Computed values

monoclinic V2(SO4)3 (vanadium(III) sulphate) [C2/c, monoclinic], T/K = 300
functional: r2SCAN+U
constant-volume heat capacity: 2.23 MJ/(m³ K)

La2GaAl2 [C2/m]
functional: DFT (r2SCAN)
average interband dielectric loss factor ε″ over the 800–2500 nm band: 30